First-principles data

At the r²SCAN+rVV10 level, a-Si0.5La0.3Hf0.2Ox (remark: a learned potential made the glass) shows a vibrational entropy at room temperature of 2.26 k_B per atom and a zero-point energy (ZPE) of 81.9 meV/atom.
According to r²SCAN+rVV10, a-Ti-Sc-O (cation ratio Ti:Sc = 88:12) (remark: a learned potential made the glass) has a vibrational entropy at room temperature of 2.04 k_B per atom and a zero-point energy (ZPE) of 74.3 meV/atom.
According to r²SCAN+rVV10, amorphous Zr60Ta40 oxide (remark: a learned potential made the glass) has a vibrational entropy at room temperature of 2.31 k_B per atom and a zero-point energy (ZPE) of 70.2 meV/atom.
According to r²SCAN+rVV10, amorphous zirconium magnesium oxide (Zr0.57Mg0.43O1.57) (remark: a learned potential made the glass) has a vibrational entropy at room temperature of 2.16 k_B per atom and a zero-point energy (ZPE) of 69.5 meV/atom.
At the r²SCAN+rVV10 level, amorphous Ti-doped SiO2 (23 cation % Ti) (remark: a learned potential made the glass) shows a vibrational entropy at room temperature of 1.80 k_B per atom and a zero-point energy (ZPE) of 98.2 meV/atom.
At the r²SCAN+rVV10 level, amorphous Ti83Ta17 oxide (remark: a learned potential made the glass) shows a vibrational entropy at room temperature of 2.10 k_B per atom and a zero-point energy (ZPE) of 74.3 meV/atom.
According to r²SCAN+rVV10, amorphous zirconium lanthanum silicon oxide (Zr0.5La0.38Si0.12O1.81) (remark: a learned potential made the glass) has a vibrational entropy at room temperature of 2.51 k_B per atom and a zero-point energy (ZPE) of 65.8 meV/atom.
At the r²SCAN+rVV10 level, a-HfAlON (21.2 at.% Hf, 15.4 at.% Al, 58.9 at.% O and 4.4 at.% N) (remark: a learned potential made the glass) shows a vibrational entropy at room temperature of 2.10 k_B per atom and a zero-point energy (ZPE) of 76.6 meV/atom.
At the r²SCAN+rVV10 level, amorphous B45Zn22Al17Ca16 oxide (remark: a learned potential made the glass) shows a vibrational entropy at room temperature of 1.95 k_B per atom and a zero-point energy (ZPE) of 98.8 meV/atom.
According to r²SCAN+rVV10, a-As-Te-Ge-S (26 at.% Te, 24 at.% Ge and 20 at.% S, balance As) (remark: a learned potential made the glass) has a vibrational entropy at room temperature of 4.73 k_B per atom and a zero-point energy (ZPE) of 28.9 meV/atom.
At the r²SCAN+rVV10 level, amorphous hafnium aluminum zirconium oxide (Hf0.62Al0.27Zr0.11O1.865) (remark: a learned potential made the glass) shows a vibrational entropy at room temperature of 2.20 k_B per atom and a zero-point energy (ZPE) of 73.4 meV/atom.
According to r²SCAN+rVV10, amorphous As40Ge10Te50 (remark: a learned potential made the glass) has a vibrational entropy at room temperature of 5.41 k_B per atom and a zero-point energy (ZPE) of 22.4 meV/atom.
At the r²SCAN+rVV10 level, a-Hf-Ti-O (cation ratio Hf:Ti = 61:39) (remark: a learned potential made the glass) shows a vibrational entropy at room temperature of 2.27 k_B per atom and a zero-point energy (ZPE) of 70.9 meV/atom.
According to r²SCAN+rVV10, amorphous Ta43Zr38Ti19 oxide (remark: a learned potential made the glass) has a vibrational entropy at room temperature of 2.30 k_B per atom and a zero-point energy (ZPE) of 71.4 meV/atom.
According to r²SCAN+rVV10, amorphous Ta50Ba30Al20 oxide (remark: a learned potential made the glass) has a vibrational entropy at room temperature of 2.66 k_B per atom and a zero-point energy (ZPE) of 68.9 meV/atom.
According to r²SCAN+rVV10, amorphous Si65N25H10 at 2.243 g/cm³ (remark: a learned potential made the glass) has a vibrational entropy at room temperature of 1.80 k_B per atom and a zero-point energy (ZPE) of 94.9 meV/atom.
At the r²SCAN+rVV10 level, a-Ge-Se-Te-Si (21 at.% Se, 15 at.% Te and 14 at.% Si, balance Ge) (remark: a learned potential made the glass) shows a vibrational entropy at room temperature of 4.44 k_B per atom and a zero-point energy (ZPE) of 31.5 meV/atom.
According to r2SCAN meta-GGA, Co-B metallic glass (13 at.% B, balance Co) (remark: a learned potential made the glass) has a vibrational entropy at room temperature of 3.26 k_B per atom and a zero-point energy (ZPE) of 44.4 meV/atom.
At the r²SCAN+rVV10 level, amorphous silicon aluminum boron oxide (Si0.57Al0.38B0.05O1.785) (remark: a learned potential made the glass) shows a vibrational entropy at room temperature of 1.72 k_B per atom and a zero-point energy (ZPE) of 101 meV/atom.
At the r²SCAN+rVV10 level, amorphous Ti72Si28 oxide (remark: a learned potential made the glass) shows a vibrational entropy at room temperature of 1.96 k_B per atom and a zero-point energy (ZPE) of 83.3 meV/atom.
According to r²SCAN+rVV10, amorphous As21In17Se53Te9 (remark: a learned potential made the glass) has a vibrational entropy at room temperature of 5.16 k_B per atom and a zero-point energy (ZPE) of 23.8 meV/atom.
At the r²SCAN+rVV10 level, amorphous Si53Al24B18Zr5 oxynitride with 22% N (remark: a learned potential made the glass) shows a vibrational entropy at room temperature of 1.58 k_B per atom and a zero-point energy (ZPE) of 106 meV/atom.
At the r²SCAN+rVV10 level, a-In-Si-O (cation ratio In:Si = 88:12) (remark: a learned potential made the glass) shows a vibrational entropy at room temperature of 2.60 k_B per atom and a zero-point energy (ZPE) of 65.8 meV/atom.
According to r²SCAN+rVV10, a-Te-Sb-Se (23 at.% Sb and 10 at.% Se, balance Te) (remark: a learned potential made the glass) has a vibrational entropy at room temperature of 6.09 k_B per atom and a zero-point energy (ZPE) of 16.9 meV/atom.
According to r2SCAN meta-GGA, amorphous Fe57B20W13Co10 (remark: a learned potential made the glass) has a vibrational entropy at room temperature of 3.14 k_B per atom and a zero-point energy (ZPE) of 47.3 meV/atom.
According to r2SCAN meta-GGA, amorphous Co50Ta50 (remark: a learned potential made the glass) has a vibrational entropy at room temperature of 4.20 k_B per atom and a zero-point energy (ZPE) of 29.6 meV/atom.
According to r²SCAN+rVV10, a-Se-Sb (27 at.% Sb, balance Se) has a vibrational entropy at room temperature of 5.41 k_B per atom and a zero-point energy (ZPE) of 22.4 meV/atom.
According to r²SCAN+rVV10, amorphous niobium lanthanum oxide (Nb0.62La0.38O2.12) (remark: a learned potential made the glass) has a vibrational entropy at room temperature of 2.59 k_B per atom and a zero-point energy (ZPE) of 65.9 meV/atom.
According to r²SCAN+rVV10, a-SiBON (33.5 at.% Si, 5.9 at.% B, 30.3 at.% O and 30.3 at.% N) (remark: a learned potential made the glass) has a vibrational entropy at room temperature of 1.35 k_B per atom and a zero-point energy (ZPE) of 113 meV/atom.
At the r²SCAN+rVV10 level, a-Si-N-O (30 at.% N and 5 at.% O, balance Si, ρ = 2.504 g/cm³) (remark: a learned potential made the glass) shows a vibrational entropy at room temperature of 1.77 k_B per atom and a zero-point energy (ZPE) of 86.5 meV/atom.
At the r²SCAN+rVV10 level, amorphous Zr45Hf36Mg19 oxide (remark: a learned potential made the glass) shows a vibrational entropy at room temperature of 2.30 k_B per atom and a zero-point energy (ZPE) of 68.2 meV/atom.
At the r²SCAN+rVV10 level, a-HfZrON (24.3 at.% Hf, 13.1 at.% Zr, 38.2 at.% O and 24.4 at.% N) (remark: a learned potential made the glass) shows a vibrational entropy at room temperature of 2.42 k_B per atom and a zero-point energy (ZPE) of 67.8 meV/atom.